DFT results

BaCuTe3Y (space group Cmcm), small electron polaron / r2SCAN+rVV10 (remark: no self-trapped carrier was found) / trapping energy: 0.00 eV
AgCeCl6Tl (space group P-31c) / r2SCAN+rVV10 / mean Bader basin volume (Tl): 31.7 Å³ / mean Bader basin volume (Ag): 19.0 Å³ / mean Bader basin volume (Ce): 17.8 Å³ / mean Bader basin volume (Cl): 33.3 Å³
Br2C2CeY (space group Cm) / r2SCAN+rVV10 / plasma frequency: 2.51 eV / rms Fermi velocity: 3.77 ×10⁵ m/s / resistivity times mean free path: 36.7 ×10⁻¹⁶ Ω m² / lowest plasma frequency: 0.30 eV / highest plasma frequency: 3.42 eV / resistivity times mean free path along best axis: 21.6 ×10⁻¹⁶ Ω m²
Ag4BrCl2F (space group Pmn21) / r2SCAN+rVV10 / energy above hull: 55 meV/atom / cohesive energy: 2.89 eV/atom / density: 5.94 g/cm³
ordered Ta1.5Nb1.5B2 (space group Amm2) / r2SCAN meta-GGA / interband ε2 (3 eV): 18 / interband ε2 (5 eV): 13
Rb3NaRu2O8 (space group P-3m1), neutral Na interstitial, 28-atom cell / DFT (PBEsol) / computed gap between filled and empty levels: 0.057 eV
AgI6Li2Sc (space group R3) / HSE06 hybrid DFT / computed band gap: 3.08 eV
B2Fe2OsZr (space group Cmmm) / DFT (PBEsol) / density: 10.32 g/cm³ / mean distance to the nearest neighbour: 2.217 Å / lattice constant a: 4.930 Å / lattice constant b: 8.978 Å / lattice constant c: 3.016 Å / mean distance from Fe to its 4 nearest neighbours: 2.057 Å
LaSc3(BO3)4 (space group C2/c), (11-1) surface, ending in O over 2 O, from the bulk band edges / HSE06 hybrid DFT / surface electron affinity: 1.24 eV
CuCrO4 (space group Imma) / r2SCAN+rVV10 / bulk modulus: 69 GPa
AlHfPtRh (space group I-4m2) / r2SCAN meta-GGA / interband ε2 (0.5 eV): 43 / interband ε2 (0.75 eV): 30 / interband ε2 (1 eV): 27 / interband ε2 (1.25 eV): 25 / interband ε2 (1.5 eV): 23 / interband ε2 (2 eV): 23
Hf2PtSSe3Te2 (space group Cm), +1% isotropic strain within the (001) plane / r2SCAN+D3(BJ) / lattice constant a: 19.20 Å / lattice constant b: 3.833 Å / lattice constant c: 6.262 Å / density: 7.759 g/cm³ / mean distance to the nearest neighbour: 2.585 Å / shortest distance from Te to its first shell of neighbours: 2.690 Å
Au4Sb2Sr3 (space group C2/m) / r2SCAN+rVV10 / interband ε2 (0.5 eV): 19 / interband ε2 (0.75 eV): 11 / interband ε2 (1 eV): 8.6 / interband ε2 (1.25 eV): 7.6 / interband ε2 (1.5 eV): 7.8 / interband ε2 (2 eV): 19
LaRhP (space group I41md) / r2SCAN meta-GGA / interband ε2 (0.5 eV): 25 / interband ε2 (0.75 eV): 13 / interband ε2 (1 eV): 21 / interband ε2 (1.25 eV): 26 / interband ε2 (1.5 eV): 19 / interband ε2 (2 eV): 20
GeSb2Sc5 (space group Pnma) / r2SCAN meta-GGA / magnetic moment: 0.17 μB per atom
BaCuLaSSe2 (space group Cmcm) / r2SCAN+rVV10 and r2SCAN / electron Frohlich coupling: 1.52 / electron polaron binding: 38 meV / electron polaron mass: 0.78 m_e / hole Frohlich coupling: 1.84 / hole polaron binding: 46 meV / hole polaron mass: 1.2 m_e
F7Fe4O (space group P21) / HSE06 hybrid DFT / computed band gap: 1.72 eV
LiNaS3U (space group P21/m) / r2SCAN shifted to the HSE06 gap / refractive index at 589 nm (at 29° from a): 2.15 / refractive index at 589 nm (at 31° from c): 2.36 / refractive index at 589 nm (along b): 2.52
Br4CuGa (space group I-4), Te replacing Br (TeBr), 1-in-20 replacement / DFT (PBEsol) (remark: doubtful: the result may have an error that comes from the set-up or the analysis) / largest spin moment on one atom: 0.280 μB
Ba4Mg3Ag (space group P4/mmm) / r2SCAN meta-GGA / field gradient Vzz (Ag): -2.74 ×10²¹ V/m² / field gradient's asymmetry (Ag): 0.00
Pm-3m K3OI(100) on Fm-3m YN(100) / r2SCAN+rVV10 with HSE06 band edges / valence offset (film less substrate): -1.56 eV / conduction offset (film less substrate): -0.27 eV
CaInIrSn (space group Amm2) / r2SCAN meta-GGA / plasma frequency: 4.25 eV / rms Fermi velocity: 6.20 ×10⁵ m/s / resistivity times mean free path: 17.5 ×10⁻¹⁶ Ω m² / lowest plasma frequency: 3.32 eV / highest plasma frequency: 4.96 eV / resistivity times mean free path along best axis: 13.0 ×10⁻¹⁶ Ω m²
CuPt (space group P4/mmm) / HSE06 hybrid DFT / density of states within about 0.2 eV of the Fermi level: 0.444 states/eV per atom / mean Fermi velocity: 7.125 10⁵ m/s
Zr6Zn23C (space group Fm-3m) / r2SCAN meta-GGA / shear modulus: 57.4 GPa / Young's modulus: 148 GPa / Poisson ratio: 0.29 / density: 7.63 g/cm³ / hydrostatic bulk modulus: 117 GPa / universal anisotropy index: 0.88
ScSe2 (space group C2/m), calculated at 600 K / r2SCAN meta-GGA / median speed (heat carriers along the best direction): 1.8 km/s / median lifetime (heat carriers along the best direction): 4.9 ps
N4Y3Zr2 (001) (space group C2/m) / r2SCAN meta-GGA / work function: 3.61 eV
Ag2O7P2 (space group C2/m) / r2SCAN meta-GGA / hole mass (along b): 0.77 m_e / hole mass (at 35° from the normal to the ab plane): 2.8 m_e / hole mass (at 35° from a): 8.3 m_e
BBe2F2H4NO3 (space group R3) / r2SCAN and r2SCAN+rVV10 / highest polar longitudinal frequency: 3562 cm-1
AsBaSe3 (space group P21/c) / r2SCAN+rVV10 and r2SCAN / strongest infrared line: 305 cm-1 / strongest infrared line's intensity: 103 km/mol / total infrared intensity: 557 km/mol / highest polar longitudinal frequency: 324 cm-1
amorphous Hf80Si20 oxynitride with 48% N / r2SCAN+rVV10 (remark: a learned potential made the glass) / density: 8.77 g/cm³
Ba3Y2O5Cl2 (space group I4/mmm) / r2SCAN meta-GGA / distance to the next valence band: 0.00 eV
NaSrS (space group P4/nmm) / r2SCAN meta-GGA / contrast of the reflectance between polarisations at 633 nm: 40 points / redness a* less yellowness b*: 5.0